formula	space group	system	functional	remark	result
chalcopyrite CdGeP₂	I4̄2d, No. 122	C_P	r2SCAN with HSE06 band edges	-	trap level Et − Ev (0/-) 0.02 eV; trap depth Ec − Et (0/-) 1.65 eV
NbMgF₆	C2/m, No. 12	(111̄) surface plane, outermost layer half a plane of F, subsurface F, from the bulk band edges	HSE06 hybrid DFT	-	E_vac − E_CBM 4.1 eV
Sn₂NaCl₅	Pnnm, No. 58	-	HSE06 hybrid DFT	-	computed bandgap 3.7 eV
Sr2Co2OSe2F2	I4/mmm	at 12 GPa	PET-OMat-S (machine-learned potential)	-	lowest zone-centre optic mode frequency (negative when imaginary) 112.1 1/cm
MgPd–α-Ga₂O₃ (0001) interface	-	-	r2SCAN with HSE06 band edges	this method failed its lab check	n-type barrier height 0.32 eV; p-type barrier height 4.30 eV
InWTi₂	P4/mmm, No. 123	+3% uniaxial strain along [110]	r2SCAN meta-GGA	-	a 3.333 Å; lattice parameter c 6.346 Å; volumetric mass density 9.294 g cm⁻³; average nearest-neighbour interatomic distance 2.762 Å; min. In–1NN distance 2.908 Å; maximum distance from In to its first-shell neighbors 3.333 Å
MnVB₃	Cmcm, No. 63	-	r2SCAN meta-GGA	-	EFG Vzz (V) 1.90 ×10²¹ V/m²; ηQ(V) 0.02; V NQCC (absolute value) 2.39 MHz; position of the highest-frequency peak in the vanadium NQR spectrum 0.511 MHz; EFG Vzz (Mn) -1.08 ×10²¹ V/m²; ηQ(Mn) 0.48
Mg₄Te₃Se	P4̄m2, No. 115	(001) surface plane, outermost layer half a plane of Mg, subsurface Te, Mg and Se, from the bulk band edges	HSE06 hybrid DFT	-	E_vac − E_CBM 4.3 eV
In₂AuCa	Cmcm, No. 63	-	r2SCAN meta-GGA	-	Drude plasma frequency 4.6 eV; root-mean-square Fermi velocity 0.82 ×10⁶ m/s; N_↑(EF) + N_↓(EF) 0.28 per eV per atom; electron–phonon mass-enhancement parameter λ 0.28; transport electron-phonon coupling constant 0.27; phonon energy at 50% of the integrated transport EPC strength λtr 10 meV
Sr2SI2	R-3m	-	BEEF-vdW	-	elastic stiffness constant C13 6.25 GPa; elastic stiffness constant C33 18.01 GPa; elastic stiffness constant C44 3.69 GPa; Poisson's ratio (Hill) 0.276
CuInLa₂Si₂	P6̄m2, No. 187	-	PET-OMat-S (machine-learned potential)	-	ΔHf -0.5 eV/atom
UTlO₃	Pm3̄m, No. 221	-	r2SCAN meta-GGA	-	max. atomic moment 0.92 μ_B; spontaneous magnetization 0.00 T; energy change from FM to the most stable non-FM ordering -14 meV per magnetic atom
Mn₃Cd₂O₈	C2/m, No. 12	-	r2SCAN+U	-	ΔHf -1.8 eV/atom
PrB₂O₄Cl	P1̄, No. 2	-	r2SCAN meta-GGA	-	static dielectric constant 9
Nb4AlC2	P63/mmc	(10-11) surface	GGA-PBEsol	-	WF 4.0 eV
Ga₃In₂Sb₅	F222, No. 22	Se_Sb (next to 4 In and 2 Sb), 1 in 15	N12	-	density of states within about 0.4 eV of the Fermi energy 0.418 states/eV per atom